DFT results

- K2Mg3SiP4 (C222): r²SCAN electron mass (along a) 0.38 m_e, electron mass (along c) 0.38 m_e, electron mass (along b) 6.1 m_e
- Sr5CaO6 (C2/m), (111) surface, ending in Sr2O2 over SrCaO2, from the bulk band edges: r²SCAN surface ionization energy 3.97 eV
- Ga3AlP2Sb2 (Cmm2), +4.5% uniaxial strain along [001], other dimensions held: GGA-PBEsol lowest optical phonon at the zone centre (negative if imaginary) 64.45 cm⁻¹
- orthorhombic Ca3Cu2Sn3 (Cmcm, no. 63): r²SCAN wavelength (dip in reflectance) 410 nm, reflectance (dip in reflectance) 45 %
- Rh5Ni4 (I4/mmm), (001) surface, 3.6 Å film: r²SCAN (remark: doubtful) work function 4.79 eV
- tetragonal ZrNi4As2 (P42/mnm, no. 136): r²SCAN (remark: metallic, and in good metals electrons carry most of the heat) bulk over shear modulus 2.61, longitudinal sound speed 5.74 km/s, transverse sound speed 2.89 km/s, mean sound speed 3.24 km/s, Debye temperature 409 K, minimum lattice thermal conductivity 1.2 W/(m K)
- 56.6SiO2·25.8Al2O3·17.6ZrO2 glass: r2SCAN+rVV10 (remark: a learned potential made the glass) harmonic heat capacity (500 K) 0.871 J/(g K), harmonic heat capacity (600 K) 0.921 J/(g K)
- tetragonal Ti2NbBi (P42/mmc, no. 131), (102) surface: LDA surface energy 1.70 J/m²
- orthorhombic Zn2TiO4 (Imma, no. 74): r²SCAN electron effective mass 1.10 electron masses
- rhombohedral YNiO3 (R-3c, no. 167): r2SCAN+U wavelength (dip in reflectance) 450 nm, reflectance (dip in reflectance) 12 %
- triclinic Sc2S3 (P-1, no. 2), S monovacancy, 2i, frac. coords. 0.35 0.22 0.38, growth conditions minimizing the defect's E_form: r2SCAN with HSE06 band edges (remark: further charges may be stable) formation energy with Fermi level in mid gap 1.11 eV
- cubic MgZn3Se4 (P-43m, no. 215): WC lowest optical phonon at the zone centre (negative if imaginary) 61.63 cm⁻¹
- tetragonal WOBr4 (I4, no. 79), N atom occupying an O lattice site: r2SCAN+rVV10 with HSE06 band edges (remark: further charges may be stable) unpaired electrons (charge 0) 1, unpaired electrons (charge -1) 0.00
- 45.5HfO2·34.7ZrO2·12.6La2O3·7.2Al2O3 glass: r2SCAN+rVV10 (remark: a learned potential made the glass; this method failed its lab check; its conductivities tend to be low) Allen-Feldman thermal conductivity (600 K) 0.950 W/(m K)
- rhombohedral ZnHgSn2O6 (R3, no. 146), using the ZnHgPb2O6 cell parameters: GW (G₀W₀@r2SCAN) calculated band gap 1.06 eV
- monoclinic Sr3Au4Sb2 (C2/m, no. 12): r2SCAN+rVV10 (remark: metallic, and in good metals electrons carry most of the heat) bulk over shear modulus 2.10, longitudinal sound speed 3.29 km/s, transverse sound speed 1.77 km/s, mean sound speed 1.98 km/s, Debye temperature 197 K, minimum lattice thermal conductivity 0.43 W/(m K)
- orthorhombic Cd2HgZnTe4 (Pmm2, no. 25): r²SCAN lowest optical phonon at the zone centre (negative if imaginary) 22.83 cm⁻¹
- rhombohedral BS (R3m, no. 160): r2SCAN+rVV10 shifted to the HSE06 gap refractive index at long wavelengths 2.40, electronic permittivity 5.74, refractive index at 589 nm 2.47, birefringence at long wavelengths 0.361, birefringence at 589 nm 0.395, Abbe number 28
- trigonal PtAu2 (P-3m1, no. 164): r²SCAN formation energy 0.01 eV per atom
- ZrTiGe (I4/mmm), (001) surface, 14.8 Å film: HSE (remark: doubtful: it includes the strain energy of another functional's geometry) surface energy 1.73 J/m²
- tetragonal Zn4Se3S (I-42m, no. 121), temperature: 900, bands: hse06, carriers: electrons, doping: 19: perturbation theory (r2SCAN) electronic permittivity, as AMSET was given it 6.1
- Cs2PtI6 (Fm-3m): r2SCAN+rVV10 formation energy -0.97 eV per atom
- orthorhombic Mg2ZnSSe2 (Cmc21, no. 36): rev-vdW-DF2 (remark: doubtful: it includes the strain energy of another functional's geometry) formation energy -1.10 eV per atom
- Sr2NiRh (R3m): r2SCAN+rVV10 log moment slope with log volume -1.58, hydrostatic bulk modulus 25.5 GPa